{"compound": "Mg₆Pt₅Ga", "space_group": "Immm, No. 71", "method": "r²SCAN", "permittivity at 633 nm (ε1)": -11, "permittivity at 633 nm (ε2)": 15}
{"compound": "LaPd₂Al₃", "space_group": "P6/mmm, No. 191", "method": "r²SCAN", "permittivity at 633 nm (ε1)": 0.11, "permittivity at 633 nm (ε2)": 16}
{"compound": "SrCaAu2Sb2", "space_group": "P-3m1", "method": "r2SCAN+rVV10", "permittivity at 633 nm (ε1)": 16, "permittivity at 633 nm (ε2)": 21}
{"compound": "Ti₄RhIn₃", "space_group": "P4/mmm, No. 123", "method": "r²SCAN", "permittivity at 633 nm (ε1)": 2.1, "permittivity at 633 nm (ε2)": 20}
{"compound": "Hf₄CuAlN₂", "space_group": "P6̄m2, No. 187", "method": "r²SCAN", "permittivity at 633 nm (ε1)": 0.39, "permittivity at 633 nm (ε2)": 13}
{"compound": "RuPd₂Al₃", "space_group": "P4/mmm, No. 123", "method": "r²SCAN", "permittivity at 633 nm (ε1)": -5.0, "permittivity at 633 nm (ε2)": 15}
{"compound": "Ti₃O", "space_group": "Cmmm, No. 65", "method": "r²SCAN", "permittivity at 633 nm (ε1)": 0.33, "permittivity at 633 nm (ε2)": 25}
{"compound": "Y₃Cu₄Ge₂Si₂", "space_group": "Immm, No. 71", "method": "r²SCAN", "permittivity at 633 nm (ε1)": 7.2, "permittivity at 633 nm (ε2)": 19}